## beta-molybdenum monoboride (Cmcm)
DFT (r2SCAN) results
unit-cell volume (8 atoms): 82.65 Å³

## Si3Sb4 (P31c)
DFT-PBEsol results
unit-cell volume: 800.7 Å³
number of formula units Z: 4

## bcc cobalt
DFT-PBEsol results
unit-cell volume: 21.20 Å³
number of atoms in the cell: 2

## Sn3Ag2Ni2 (Amm2)
DFT (LDA) results
unit-cell volume: 252.7 Å³
number of atoms in the cell: 14

## NbTe5 (P2_1/m)
r2SCAN+D4 results
unit-cell volume (Z = 4): 784.6 Å³

## PtRb2H2I2 (Pmm2)
r2SCAN+rVV10 results
unit-cell volume: 219.4 Å³
number of formula units Z: 1
volume per atom: 31.34 Å³

## TaIr (P4/mmm)
MS2 results
unit-cell volume: 31.11 Å³
number of atoms in the cell: 2

## Dy3Ga5O12 garnet
HSEsol results
unit-cell volume (160 atoms): 1802 Å³

## Be4ZnO5 (P2_1)
DFT (r2SCAN) results
unit-cell volume: 153.4 Å³
number of formula units Z: 2

## InGaB2N4 (P3m1)
DFT (r2SCAN) results
unit-cell volume: 76.03 Å³
number of formula units Z: 1

## Zr3Bi2As (Cmcm)
DFT-PBEsol results
unit-cell volume (Z = 4): 541.1 Å³

## NiCa4O5 (R-3m)
DFT (r2SCAN) results
unit-cell volume (hexagonal axes, 30 atoms): 378.6 Å³

## FePt (Pm-3m)
DFT-PBE results
remark: not the ground state
unit-cell volume: 28.56 Å³
number of atoms in the cell: 2
volume per atom: 14.28 Å³

## KAgZn3O4 (Cm)
DFT (r2SCAN) results
unit-cell volume: 242.3 Å³
number of formula units Z: 2
volume per atom: 13.46 Å³

## Zn2HgCdTe2Se2 (P2)
vdW-DF3-opt1 results
unit-cell volume: 227.3 Å³
number of formula units Z: 1

## Ru2RhAl4 (R-3m)
N12 results
remark: doubtful: the cell isn't fully relaxed
unit-cell volume (hexagonal axes): 303.0 Å³
number of formula units Z: 3